Simulation summary

crystal & symmetry & functional & F$_{vib}$ including zero-point energy at 50 K [meV per atom] & F$_{vib}$ including zero-point energy at 100 K [meV per atom] & F$_{vib}$ including zero-point energy at 200 K [meV per atom] & F$_{vib}$ including zero-point energy at 298 K [meV per atom] & F$_{vib}$ including zero-point energy at 600 K [meV per atom] & F$_{vib}$ including zero-point energy at 1000 K [meV per atom] \\
\hline
KF·2H$_2$O & Pmc2$_1$ & r2SCAN+rVV10 & 182 & 180 & 170 & 155 & 79 & -64 \\
As$_2$Ba$_3$O$_8$ & R$\bar{3}$m & r2SCAN & 61 & 57 & 43 & 20 & -86 & -282 \\
Er$_2$O$_7$Ti$_2$ pyrochlore & - & r2SCAN & 63 & 60 & 49 & 30 & -65 & -247 \\
Y2CuB4O10 & P21/c & r2SCAN & 102 & 102 & 97 & 87 & 28 & -100 \\
ordered CaSe$_{0.8}$S$_{0.2}$ & Immm & r2SCAN+rVV10 & 30 & 27 & 9 & -20 & -153 & -388 \\
AuF$_4$ & Fdd2 & r2SCAN & 50 & 46 & 30 & 6 & -109 & -318 \\
PdRhO2 & R-3m & r2SCAN & 70 & 69 & 59 & 43 & -42 & -209 \\
CaCuMg$_{14}$O$_{16}$ & Pmmm & r2SCAN & 71 & 70 & 65 & 53 & -19 & -169 \\
Br$_6$FeIr & P$\bar{3}$1c & r2SCAN+U+rVV10 & 25 & 19 & -5 & -40 & -192 & -452 \\
K$_4$P$_2$O$_6$·4H$_2$O & Cc & r2SCAN & 150 & 148 & 137 & 121 & 43 & -105 \\
Sc4GeTe3 & Cmmm & r2SCAN & 27 & 23 & 1 & -31 & -174 & -423 \\
FeNi$_2$O$_6$Pd & R3 & r2SCAN+U & 67 & 66 & 59 & 45 & -34 & -194 \\
CdPdF6 & R-3 & r2SCAN & 53 & 50 & 36 & 13 & -94 & -293 \\
F$_6$RuSr & P$\bar{1}$ & r2SCAN & 51 & 49 & 35 & 12 & -96 & -297 \\
BeCdGe2As4 & I-4 & r2SCAN & 37 & 33 & 16 & -12 & -139 & -365 \\
ordered W$_{0.5}$Mo$_{0.5}$Te$_{0.5}$Se$_{1.5}$ & P$\bar{6}$m2 & r2SCAN+rVV10 & 34 & 31 & 14 & -14 & -141 & -368 \\
AgCr$_4$InS$_8$ & F$\bar{4}$3m & r2SCAN & 44 & 42 & 29 & 6 & -103 & -306 \\
double perovskite La$_2$LiO$_6$Ta & - & r2SCAN & 58 & 56 & 44 & 25 & -73 & -259 \\
ordered Sc$_2$Te$_{2.5}$Se$_{0.5}$ & C2/m & r2SCAN+rVV10 & 24 & 19 & -5 & -41 & -192 & -454 \\
CaGeO$_6$W & P$\bar{3}$1c & r2SCAN & 72 & 70 & 62 & 46 & -37 & -201 \\
2H-LiNbS$_2$ & P6$_3$/mmc & r2SCAN & 51 & 50 & 41 & 23 & -71 & -254 \\
MnOSbSm & P4/nmm & r2SCAN & 36 & 32 & 13 & -16 & -146 & -378 \\
AuBaLaSe$_3$ & Cmcm & r2SCAN+rVV10 & 18 & 10 & -20 & -62 & -235 & -524 \\
Ag$_2$GeS$_3$ & Cmc2$_1$ & r2SCAN & 31 & 25 & 1 & -34 & -182 & -436 \\
GdLiSe$_2$ & R$\bar{3}$m & r2SCAN & 24 & 19 & -3 & -38 & -186 & -444 \\
In$_2$Se$_3$ & I4$_1$md & r2SCAN+rVV10 & 23 & 15 & -13 & -52 & -215 & -492 \\
CuO$_6$Ru$_2$ & P4$_2$/mnm & r2SCAN & 69 & 68 & 61 & 47 & -32 & -192 \\
β-Cl$_3$Tc & - & r2SCAN+rVV10 & 40 & 37 & 23 & -2 & -119 & -332 \\
chalcopyrite As$_2$CdSi & I$\bar{4}$2d & r2SCAN & 36 & 31 & 12 & -18 & -150 & -384 \\
AsBiMnO$_5$ & P$\bar{1}$ & r2SCAN+U & 64 & 62 & 50 & 31 & -65 & -247 \\
WMoTe3Se & P3m1 & r2SCAN+rVV10 & 30 & 26 & 6 & -25 & -162 & -404 \\
Ga$_2$O$_9$V$_4$ & C2/c & r2SCAN+U & 71 & 70 & 64 & 51 & -24 & -179 \\